Y2PtSn (P21/m, monoclinic)
functional: r²SCAN+rVV10
unit cell volume: 198.6 Å³
number of atoms in the cell: 8

Cd2MgS3 (P3m1)
functional: DFT (PBEsol)
cell volume V: 144.2 Å³
number of atoms in the cell: 6

SnPbO2 (Cmc21, orthorhombic)
functional: rev-vdW-DF2
conventional cell volume: 291.8 Å³
number of formula units Z: 4

trigonal tellurium
functional: revPBE+D3(BJ)
volume of the conventional unit cell (3 atoms): 94.82 Å³

Li5NpO6 (C2/m, monoclinic)
functional: DFT (r2SCAN)
conventional cell volume: 227.0 Å³
number of formula units Z: 2

MgAu7 (Fm-3m, cubic)
functional: DFT (r2SCAN)
unit cell volume (32 atoms): 558.4 Å³
volume per atom: 17.45 Å³

CaNi5AlGa (Cmcm, orthorhombic)
functional: DFT (r2SCAN)
conventional cell volume: 415.2 Å³
number of atoms in the cell: 32
volume per atom: 12.98 Å³

TaPd6Al (P4/mmm, tetragonal)
functional: PET-OMat-S (machine-learned potential)
volume of the conventional unit cell: 121.8 Å³
number of atoms in the cell: 8
volume per atom: 15.22 Å³

Cs2NaInH6 (P-3m1)
functional: DFT (r2SCAN)
volume of the conventional unit cell: 532.5 Å³
number of atoms in the cell: 30
volume per atom: 17.75 Å³

AlSI (Pmn21)
functional: r²SCAN+D3(BJ)
unit-cell volume: 178.3 Å³
number of formula units Z: 2

InB2Al4N7 (R3m, rhombohedral)
functional: DFT (r2SCAN)
unit cell volume (hexagonal axes, 42 atoms): 412.2 Å³

La2Cu3Pd3Al (P1)
functional: DFT (PBEsol)
cell volume: 158.6 Å³
number of formula units Z: 1

C2I (P2/c, monoclinic)
functional: r²SCAN+rVV10
unit cell volume (18 atoms): 348.5 Å³
volume per atom: 19.36 Å³

PdCd2In (P63/mmc, hexagonal)
functional: DFT (r2SCAN)
unit cell volume: 161.8 Å³
number of formula units Z: 2
volume per atom: 20.22 Å³

barium pyrovanadate (C2/m, monoclinic)
functional: DFT (r2SCAN)
volume of the conventional unit cell: 403.6 Å³
number of formula units Z: 2
volume per atom: 18.35 Å³

Hf2In2N (P-3m1, trigonal)
functional: r²SCAN+rVV10
cell volume V (Z = 1): 89.80 Å³

rock-salt lanthanum antimonide (Fm-3m, cubic)
functional: DFT-LDA
volume of the unit cell (8 atoms): 262.2 Å³

AlGaP2Te4Se4 (P1, triclinic)
functional: SCAN
cell volume (12 atoms): 359.4 Å³

Fe4Si3Ge3 (C222, orthorhombic)
functional: PET-OMat-S+D3(BJ) (machine-learned potential)
volume of the unit cell: 501.6 Å³
number of formula units Z: 4

MnCuPd2 (Pmmm, orthorhombic)
functional: DFT (PBE)
remark: not the ground state
cell volume V (4 atoms): 57.37 Å³

Sc2IrNi2Pt (C2/m)
functional: DFT (PBEsol)
cell volume: 178.5 Å³
number of atoms in the cell: 12

Ga3N2As (Imm2, orthorhombic)
functional: DFT (PBE)
cell volume V (12 atoms): 180.5 Å³

lithium yttrium bromide (C2, monoclinic)
functional: r²SCAN+rVV10
volume of the conventional unit cell (20 atoms): 512.0 Å³
volume per atom: 25.60 Å³

palladium monogermanide (P63/mmc, hexagonal)
functional: PET-OMAD-S (machine-learned potential)
cell volume V: 66.05 Å³
number of atoms in the cell: 4
volume per atom: 16.51 Å³

GeZrN2 (P4/mmm, tetragonal)
functional: revTPSS
conventional cell volume: 48.13 Å³
number of formula units Z: 1

Al5PSb4 (I-4)
functional: DFT (r2SCAN)
volume of the conventional unit cell: 548.7 Å³
number of formula units Z: 2
volume per atom: 27.43 Å³

LiNiAl2 (Fm-3m, cubic)
functional: MS2
cell volume V: 200.0 Å³
number of atoms in the cell: 16

Ta2Al (P-62m, hexagonal)
functional: EAM (force field)
volume of the conventional unit cell: 107.4 Å³
number of atoms in the cell: 6

calcium tungstate (I41/a, tetragonal)
functional: DFT-LDA
volume of the unit cell (Z = 4): 292.3 Å³

Ir2GeSb (Pmc21)
functional: optB86b-vdW
volume of the unit cell: 140.8 Å³
number of atoms in the cell: 8

Co2(AsO4)F (I41/amd, tetragonal)
functional: r²SCAN+rVV10
unit cell volume: 385.9 Å³
number of formula units Z: 4

CoNiSn2 (P-3m1)
functional: hybrid DFT (HSE06)
volume of the conventional unit cell: 66.62 Å³
number of atoms in the cell: 4